{"compound": "MgAgAs-type NiLuSb", "method": "r2SCAN", "mass density [g/cm^3]": 9.79, "E_compound − E_competing phases [meV/atom]": -149, "energy of cohesion [eV atom⁻¹]": 4.80}
{"compound": "tetragonal Ni12P5", "space_group": "I4/m, No. 87", "experiment": "density = 7.64 g/cm³ (X-ray)", "method": "r2SCAN", "mass density [g/cm^3]": 7.79, "E_compound − E_competing phases [meV/atom]": -2, "energy of cohesion [eV atom⁻¹]": 4.77, "density of states at the Fermi level [per eV per atom]": 0.55}
{"compound": "BiCuF6", "space_group": "R-3", "method": "r2SCAN", "mass density [g/cm^3]": 5.59, "energy of cohesion [eV atom⁻¹]": 3.54}
{"compound": "tetragonal CuUAs2", "space_group": "P4/nmm, No. 129", "experiment": "density = 10.04 g/cm³ (tetragonal)", "method": "r2SCAN", "mass density [g/cm^3]": 9.87, "energy of cohesion [eV atom⁻¹]": 4.45}
{"compound": "ZrCl3", "space_group": "R-3c", "experiment": "ZrCl3 (phase not stated): density = 3.05 g/cm³", "method": "r²SCAN+D4", "mass density [g/cm^3]": 2.89, "E_compound − E_competing phases [meV/atom]": 18, "density of states at the Fermi level [per eV per atom]": 0.05}
{"compound": "tetragonal FeNiK2O4", "space_group": "I-4, No. 82", "method": "r²SCAN+U", "mass density [g/cm^3]": 3.48}
{"compound": "monoclinic EuZrP2O8", "space_group": "C2/m, No. 12", "method": "r2SCAN", "mass density [g/cm^3]": 4.31, "E_compound − E_competing phases [meV/atom]": 23, "energy of cohesion [eV atom⁻¹]": 6.14}
{"compound": "monoclinic OsZn2Li3O6", "space_group": "C2/m, No. 12", "method": "r2SCAN", "mass density [g/cm^3]": 6.44, "energy of cohesion [eV atom⁻¹]": 4.44}
{"compound": "tetragonal Sn2Ir2Cs", "space_group": "I4/mmm, No. 139", "method": "r2SCAN", "mass density [g/cm^3]": 8.76, "E_compound − E_competing phases [meV/atom]": 131, "energy of cohesion [eV atom⁻¹]": 4.43, "density of states at the Fermi level [per eV per atom]": 0.40}
{"compound": "rhombohedral IrFeO3", "space_group": "R3c, No. 161", "method": "r2SCAN", "mass density [g/cm^3]": 9.35, "energy of cohesion [eV atom⁻¹]": 5.19}
{"compound": "YCuSeS", "space_group": "P21/c", "method": "r²SCAN+D4", "mass density [g/cm^3]": 5.63, "E_compound − E_competing phases [meV/atom]": -12}
{"compound": "orthorhombic CuBa2LiAs2", "space_group": "Pmma, No. 51", "method": "r2SCAN", "mass density [g/cm^3]": 5.25, "E_compound − E_competing phases [meV/atom]": 18, "energy of cohesion [eV atom⁻¹]": 3.57}
{"compound": "monoclinic NaSbTeSe", "space_group": "Pm, No. 6", "method": "r2SCAN", "mass density [g/cm^3]": 4.75, "E_compound − E_competing phases [meV/atom]": -2, "energy of cohesion [eV atom⁻¹]": 2.76}
{"compound": "hexagonal Co2Y", "space_group": "P63/mmc, No. 194", "method": "r2SCAN", "mass density [g/cm^3]": 7.31, "energy of cohesion [eV atom⁻¹]": 4.60, "density of states at the Fermi level [per eV per atom]": 0.745}
{"compound": "cubic PtGeSe", "space_group": "P213, No. 198", "experiment": "PtGeSe (Pca21): density = 10.57 g/cm³ (X-ray density)", "method": "r2SCAN", "mass density [g/cm^3]": 10.34, "E_compound − E_competing phases [meV/atom]": 22, "energy of cohesion [eV atom⁻¹]": 4.62}
{"compound": "tetragonal AlOs2Sc3", "space_group": "P4/mmm, No. 123", "method": "r2SCAN", "mass density [g/cm^3]": 8.60, "energy of cohesion [eV atom⁻¹]": 5.83, "density of states at the Fermi level [per eV per atom]": 0.45}
{"compound": "trigonal RuCo2Hf3", "space_group": "P-3m1, No. 164", "method": "r2SCAN", "mass density [g/cm^3]": 12.80, "E_compound − E_competing phases [meV/atom]": 25, "energy of cohesion [eV atom⁻¹]": 6.34, "density of states at the Fermi level [per eV per atom]": 0.49}
{"compound": "Na2Cr2TiO6", "space_group": "Cm", "method": "r²SCAN+U", "mass density [g/cm^3]": 3.93, "E_compound − E_competing phases [meV/atom]": 17}
{"compound": "tetragonal CoU2Sb4", "space_group": "P-4m2, No. 115", "method": "r2SCAN", "mass density [g/cm^3]": 9.67, "E_compound − E_competing phases [meV/atom]": -11, "energy of cohesion [eV atom⁻¹]": 4.20, "density of states at the Fermi level [per eV per atom]": 0.73}
{"compound": "KBaSb", "space_group": "F-43m", "method": "r2SCAN", "mass density [g/cm^3]": 3.53, "energy of cohesion [eV atom⁻¹]": 2.79}
{"compound": "tetragonal NH4MnF3", "space_group": "P-4m2, No. 115", "experiment": "NH4MnF3 (cubic perovskite, Pm-3m): density = 2.829 g/cm³ (298 K, X-ray diffraction)", "method": "r²SCAN+rVV10", "mass density [g/cm^3]": 2.91, "E_compound − E_competing phases [meV/atom]": -26, "energy of cohesion [eV atom⁻¹]": 3.88}
{"compound": "trigonal VPoCl6", "space_group": "P-31m, No. 162", "method": "r²SCAN+U", "mass density [g/cm^3]": 3.26}
{"compound": "hexagonal RhSr", "space_group": "P63/mmc, No. 194", "method": "r2SCAN", "mass density [g/cm^3]": 5.79, "E_compound − E_competing phases [meV/atom]": 2, "energy of cohesion [eV atom⁻¹]": 3.85, "density of states at the Fermi level [per eV per atom]": 0.35}
{"compound": "rhombohedral CdK4P2", "space_group": "R-3m, No. 166", "method": "r²SCAN+rVV10", "mass density [g/cm^3]": 2.22, "E_compound − E_competing phases [meV/atom]": -46, "energy of cohesion [eV atom⁻¹]": 2.19}
{"compound": "rhombohedral AgKF6", "space_group": "R-3, No. 148", "method": "r2SCAN", "mass density [g/cm^3]": 3.77, "E_compound − E_competing phases [meV/atom]": -29, "energy of cohesion [eV atom⁻¹]": 2.63}
{"compound": "trigonal Ti2ZrS6", "space_group": "P-31m, No. 162", "method": "optB86b-vdW", "mass density [g/cm^3]": 3.49, "E_compound − E_competing phases [meV/atom]": 17}
{"compound": "orthorhombic Pt4Gd3Ba", "space_group": "Pmmn, No. 59", "method": "BEEF-vdW", "mass density [g/cm^3]": 11.34, "density of states at the Fermi level [per eV per atom]": 0.67}
{"compound": "orthorhombic HfCdTlF7", "space_group": "Cmcm, No. 63", "method": "r2SCAN", "mass density [g/cm^3]": 6.53, "E_compound − E_competing phases [meV/atom]": -1, "energy of cohesion [eV atom⁻¹]": 4.78}
{"compound": "triclinic BaPbC2O6", "space_group": "P-1, No. 2", "method": "r²SCAN+rVV10", "mass density [g/cm^3]": 5.36, "energy of cohesion [eV atom⁻¹]": 5.77}
{"compound": "orthorhombic Te2SO7", "space_group": "Pmn21, No. 31", "experiment": "density = 4.61 g/cm³ (calculated from X-ray cell)", "method": "PBE", "mass density [g/cm^3]": 4.23, "E_compound − E_competing phases [meV/atom]": -49, "energy of cohesion [eV atom⁻¹]": 4.10}
{"compound": "PbGa2SiS6", "space_group": "P1", "method": "r²SCAN+rVV10", "mass density [g/cm^3]": 4.13, "E_compound − E_competing phases [meV/atom]": 19, "energy of cohesion [eV atom⁻¹]": 4.02}
{"compound": "rhombohedral Ta3NdS6", "space_group": "R32, No. 155", "method": "PBE", "mass density [g/cm^3]": 7.03, "E_compound − E_competing phases [meV/atom]": 19}